Simulation summary

According to DFT-r2SCAN, monoclinic La6CoIrSn2 in C2/m has a R(450 nm) of 53 %, a R(550 nm) of 50 %, a R(633 nm) of 48 % and a R(650 nm) of 47 %.
According to DFT-r2SCAN, PtCu4Au3 in I4/mmm has a R(450 nm) of 54 %, a R(550 nm) of 63 %, a R(633 nm) of 67 % and a R(650 nm) of 68 %.
At the DFT-r2SCAN level, SrRhSb in Pnma shows a R(450 nm) of 32 %, a R(550 nm) of 31 %, a R(633 nm) of 38 % and a R(650 nm) of 41 %.
At the DFT-r2SCAN level, La6RuIr2Pt in R3 shows a R(450 nm) of 49 %, a R(550 nm) of 47 %, a R(633 nm) of 47 % and a R(650 nm) of 47 %.
According to DFT-r2SCAN, Ta5GaB2 in I4/mcm has a R(450 nm) of 46 %, a R(550 nm) of 49 %, a R(633 nm) of 50 % and a R(650 nm) of 51 %.
According to DFT-r2SCAN, orthorhombic MgSc2Se3 in Immm has a R(450 nm) of 12 %, a R(550 nm) of 5 %, a R(633 nm) of 37 % and a R(650 nm) of 42 %.
According to DFT-r2SCAN, CaAgAl6 in P4/mmm has a R(450 nm) of 67 %, a R(550 nm) of 63 %, a R(633 nm) of 59 % and a R(650 nm) of 58 %.
At the DFT-r2SCAN level, monoclinic CuSc6S5 in C2/m shows a R(450 nm) of 33 %, a R(550 nm) of 51 %, a R(633 nm) of 60 % and a R(650 nm) of 61 %.
At the DFT-r2SCAN level, Ni2B in C2/m shows a R(450 nm) of 49 %, a R(550 nm) of 55 %, a R(633 nm) of 59 % and a R(650 nm) of 60 %.
According to DFT-r2SCAN, Ca2RhPtZn in Imm2 has a R(450 nm) of 43 %, a R(550 nm) of 47 %, a R(633 nm) of 49 % and a R(650 nm) of 50 %.
According to DFT-r2SCAN, tetragonal MgSn4 in I4/mmm has a R(450 nm) of 57 %, a R(550 nm) of 65 %, a R(633 nm) of 60 % and a R(650 nm) of 60 %.
At the DFT-r2SCAN level, Pd3B in Imm2 shows a R(450 nm) of 51 %, a R(550 nm) of 57 %, a R(633 nm) of 64 % and a R(650 nm) of 64 %.
According to DFT-r2SCAN, Mo4Zn5 in I4/mmm has a R(450 nm) of 53 %, a R(550 nm) of 52 %, a R(633 nm) of 53 % and a R(650 nm) of 54 %.
At the DFT-r2SCAN level, orthorhombic La3Rh4As4 in Immm shows a R(450 nm) of 45 %, a R(550 nm) of 45 %, a R(633 nm) of 48 % and a R(650 nm) of 48 %.
According to r2SCAN+rVV10, tetragonal La5AsTe4 in I4/mmm has a R(450 nm) of 20 %, a R(550 nm) of 20 %, a R(633 nm) of 18 % and a R(650 nm) of 17 %.
At the r2SCAN+rVV10 level, rhombohedral Sr3P in R-3m shows a R(450 nm) of 18 %, a R(550 nm) of 29 %, a R(633 nm) of 28 % and a R(650 nm) of 31 %.
At the DFT-r2SCAN level, RhAu2Sn4 in C2/m shows a R(450 nm) of 64 %, a R(550 nm) of 63 %, a R(633 nm) of 62 % and a R(650 nm) of 62 %.
According to DFT-r2SCAN, monoclinic Y2IrCu2 in C2/c has a R(450 nm) of 52 %, a R(550 nm) of 51 %, a R(633 nm) of 51 % and a R(650 nm) of 51 %.
At the r2SCAN+rVV10 level, orthorhombic RbNbSe3 in Cmc21 shows a R(450 nm) of 31 %, a R(550 nm) of 33 %, a R(633 nm) of 37 % and a R(650 nm) of 36 %.
According to DFT-r2SCAN, hexagonal Ni6Zn2Ge in P-62m has a R(450 nm) of 48 %, a R(550 nm) of 54 %, a R(633 nm) of 58 % and a R(650 nm) of 59 %.
At the r2SCAN+rVV10 level, rhombohedral Ba2PdGa in R3m shows a R(450 nm) of 42 %, a R(550 nm) of 61 %, a R(633 nm) of 61 % and a R(650 nm) of 61 %.
At the r2SCAN+rVV10 level, hexagonal ZrTe2 in P63mc shows a R(450 nm) of 25 %, a R(550 nm) of 29 %, a R(633 nm) of 47 % and a R(650 nm) of 49 %.
According to DFT-r2SCAN, Nb2Ni9Zn in P4/mmm has a R(450 nm) of 64 %, a R(550 nm) of 64 %, a R(633 nm) of 64 % and a R(650 nm) of 63 %.
According to DFT-r2SCAN, Nb2VSi2 in P4/mbm has a R(450 nm) of 49 %, a R(550 nm) of 51 %, a R(633 nm) of 55 % and a R(650 nm) of 55 %.
At the DFT-r2SCAN level, orthorhombic MgNi5P3 in Cmcm shows a R(450 nm) of 48 %, a R(550 nm) of 55 %, a R(633 nm) of 56 % and a R(650 nm) of 56 %.
According to DFT-r2SCAN, orthorhombic YMgSi3 in Cmcm has a R(450 nm) of 48 %, a R(550 nm) of 56 %, a R(633 nm) of 61 % and a R(650 nm) of 62 %.
At the DFT-r2SCAN level, tetragonal Ti4WCo3 in P4/mmm shows a R(450 nm) of 54 %, a R(550 nm) of 51 %, a R(633 nm) of 51 % and a R(650 nm) of 51 %.
At the DFT-r2SCAN level, orthorhombic Hf2Fe2Al in Cmmm shows a R(450 nm) of 54 %, a R(550 nm) of 58 %, a R(633 nm) of 56 % and a R(650 nm) of 56 %.
At the DFT-r2SCAN level, tetragonal HfZrMoZn in P4mm shows a R(450 nm) of 48 %, a R(550 nm) of 45 %, a R(633 nm) of 48 % and a R(650 nm) of 48 %.
According to r2SCAN+rVV10, tetragonal Ra3Nb2S7 in I4/mmm has a R(450 nm) of 34 %, a R(550 nm) of 27 %, a R(633 nm) of 23 % and a R(650 nm) of 22 %.
At the DFT-r2SCAN level, tetragonal YbCuSb2 in P4/nmm shows a R(450 nm) of 36 %, a R(550 nm) of 38 %, a R(633 nm) of 58 % and a R(650 nm) of 59 %.
At the DFT-r2SCAN level, tetragonal Ca2Au3Al4Sn in P-4m2 shows a R(450 nm) of 53 %, a R(550 nm) of 56 %, a R(633 nm) of 55 % and a R(650 nm) of 54 %.